BaIrGeBi in P4/nmm, tetragonal by r²SCAN+rVV10 → N(EF) with SOC 0.33 per eV per atom
Ga7C in Cm, monoclinic by DFT (r2SCAN) → heat of formation 0.04 eV atom⁻¹
Ti2Co3Zn in P4/mmm by DFT (r2SCAN) → main component Vzz of the EFG tensor at Ti 1.07 ×10²¹ V/m², electric field gradient asymmetry η at the titanium nucleus 0.00, magnitude of CQ(Ti) 6.36 MHz, highest pure quadrupole resonance frequency of titanium 1.36 MHz, main component Vzz of the EFG tensor at Zn -2.34 ×10²¹ V/m², electric field gradient asymmetry η at the zinc nucleus 0.00
La2HfO5 in Pnma by r²SCAN shifted to the HSE06 gap → photon energy at which the direct absorption coefficient reaches 1 μm⁻¹ 5.83 eV, calculated onset–gap separation (E_onset − E_gap) 0.26 eV, photon energy at which the direct absorption coefficient reaches 10 μm⁻¹ 6.04 eV, direct optical absorption coefficient α at λ = 589 nm 0.00 per μm, photovoltaic efficiency limit of a 0.5 μm film from direct optical transitions 0.0 %
Ga2Co3Gd in P6/mmm, hexagonal by DFT (r2SCAN) → DOS at the Fermi level 0.66 per eV per atom
Bi2Au9La in R-3m, rhombohedral by hybrid DFT (HSE06) → calculated band-gap energy (incl. SOC) 0.00 eV
TaSi in Cmmm, orthorhombic by LAK → calculated bandgap energy 0.00 eV
non-crystalline silicon-carbon-hydrogen (60 at.% Si, 19 at.% C and 21 at.% H, 2.053 g/cm3) by r²SCAN+rVV10 (remark: a learned potential made the glass) → Young's modulus (Y) 94.242 GPa, average bond length d_avg 2.153 angstrom, energy of formation ΔEf 0.214 eV atom⁻¹, P -2.628 GPa
Pd3SrP2 in C2/m, monoclinic by DFT (r2SCAN) → mean Bader basin volume V_Bader of Sr 17.5 Å3, mean Bader basin volume V_Bader of Pd 17.2 Å3, mean Bader basin volume V_Bader of P 17.7 Å3
ordered Mg0.5Cd1.5PbO4 in R-3m, rhombohedral by DFT-PBEsol → heat of formation -1.20 eV atom⁻¹
FeLi4Po3O12 in P2, monoclinic by r²SCAN shifted to the HSE06 gap → calculated onset–gap separation (E_onset − E_gap) 0.15 eV, photon energy at which the direct absorption coefficient reaches 10 μm⁻¹ 1.23 eV, direct optical absorption coefficient α at λ = 589 nm 14 per μm, photovoltaic efficiency limit of a 0.5 μm film from direct optical transitions 22.2 %
Bi4Po3Se3 in Cm, monoclinic by r²SCAN+rVV10 → heat of formation -0.32 eV atom⁻¹
Nb3S in C2, monoclinic, zirconium-for-niobium substitution (ZrNb) (4-fold site), 1 out of 24 by PET-MAD-S 1.6 (machine-learned potential) → energy of substitution -0.38 eV
Na4Y3BiO8 in R-3m by DFT (r2SCAN) → m* of holes parallel to the (001) plane 1.3 m_0, effective hole mass along the crystallographic c axis 19 m_0
Cr2DySi2 in I4/mmm, tetragonal, (001)-oriented surface, Si-terminated, with 2 Cr beneath by DFT (r2SCAN) → workfunction 4.88 eV
Ag2As3 in C2/m, monoclinic by DFT (r2SCAN) → hull distance 56 meV per atom, E_coh 2.81 eV atom⁻¹, density 6.36 g cm⁻³
Ga4Zn2Sc3 in C2/m, monoclinic by DFT (r2SCAN) → ε″ (interband, 0.5 eV) 32, ε″ (interband, 0.75 eV) 26, ε″ (interband, 1 eV) 21, ε″ (interband, 1.25 eV) 20, ε″ (interband, 1.5 eV) 19, ε″ (interband, 2 eV) 18
Sn3Ag2I8 in C2/m, monoclinic by r²SCAN+rVV10 → hull distance 20 meV per atom, E_coh 2.61 eV atom⁻¹, density 5.26 g cm⁻³, formation enthalpy with spin-orbit coupling -0.406 eV atom⁻¹
Sr3MgAl8 in R3m by DFT (r2SCAN) → reflectance at 450 nm 63 %, reflectance at 550 nm 63 %, reflectance at 633 nm 64 %, reflectance at 650 nm 65 %
Ti2CrFeIr2Al2 in P-4m2 by DFT (r2SCAN) (remark: metallic, and in good metals electrons carry most of the heat) → bulk/shear modulus ratio 1.72, P-wave velocity VP 5.84 km/s, S-wave velocity VS 3.34 km/s, mean sound velocity vm 3.71 km/s, Debye temperature (ΘD) 460 K, lower limit of lattice thermal conductivity 1.2 W/m-K
ordered SrAgSb0.5P0.5 in P-6m2, hexagonal, (0001)-oriented surface, terminated by a half layer of Sr, with AgSb beneath and, on the other side, terminated by a half layer of Sr, with AgP beneath by r²SCAN+rVV10 → average surface energy 1.03 J/m², mean surface stress (fxx + fyy)/2 (tension positive) 0.0 N/m
BaRhSb in P213 by r²SCAN+rVV10 → unscreened plasma energy of the conduction electrons 2.23 eV, lowest-energy plasmon 11.21 eV, solar-weighted absorptance of an optically thick sample 50 %, VLT (10 nm film) 29 %, avg. Im ε_inter for λ from 800 to 2500 nm 24
MgPdGa3 in P21/c by DFT (r2SCAN) → magnitude of CQ(Pd) 63.3 MHz, highest pure quadrupole resonance frequency of palladium 18.3 MHz
NiMgSc in I4mm, tetragonal by DFT (r2SCAN) → cell volume per atom 17.9 Å3/atom
BeHgRbF6 in C2, monoclinic by DFT (r2SCAN) → magnetic moment per atom 0.00 μ_B/atom
RhCo4Nb in F-43m, cubic by DFT (r2SCAN) → second-order elastic constant C11 322 GPa, second-order elastic constant C12 175 GPa, second-order elastic constant C44 87.9 GPa
TaTiLaO6 in Pna21, orthorhombic by DFT (r2SCAN) → mean atoms-in-molecules (AIM) charge on La 2.23 e, mean atoms-in-molecules (AIM) charge on Ti 2.36 e, mean atoms-in-molecules (AIM) charge on Ta 3.01 e, mean atoms-in-molecules (AIM) charge on O -1.27 e
PdNb in Pmma, orthorhombic by DFT (r2SCAN) → mean density of states in a window of roughly ±0.2 eV centred on EF 0.938 states/eV per atom, avg. Fermi velocity vF 3.837 10⁵ m/s
Sc2S in P63/mmc by DFT (r2SCAN) → density 3.26 g cm⁻³, energy relative to the most stable decomposition products 70 meV per atom, E_coh 5.02 eV atom⁻¹, N(EF) 0.67 per eV per atom
WSrBa2O6 in Pn-3, cubic by DFT (r2SCAN) → hull distance 12 meV per atom, E_coh 6.07 eV atom⁻¹, density 6.70 g cm⁻³, formation enthalpy with spin-orbit coupling -2.978 eV atom⁻¹
In5CuRh6 in Cmmm, orthorhombic by DFT (r2SCAN) → reflectance at 450 nm 48 %, reflectance at 550 nm 54 %, reflectance at 633 nm 55 %, reflectance at 650 nm 55 %
Zn11CuSc in C2/m, monoclinic by DFT (r2SCAN) → heat of formation -0.18 eV atom⁻¹